DFT results

NaCaRhCl₆ (sodium calcium rhodium chloride) (space group P3̄1c); r²SCAN+rVV10; Rh–Cl nearest-neighbor distance: 2.36 angstrom; Ca–Cl nearest-neighbor distance: 2.71 angstrom; Na–Cl nearest-neighbor distance: 2.79 angstrom